According to rigid-ion Morse (force field), ZrTi3O8 [Pm] has a unit cell volume of 143.6 Å³ and a number of formula units Z of 1. According to DFT (r2SCAN), tetragonal Cr$_{2}$ZnGe [I4/mmm] has a cell volume (16 atoms) of 229.8 Å³ and a volume per atom of 14.36 Å³.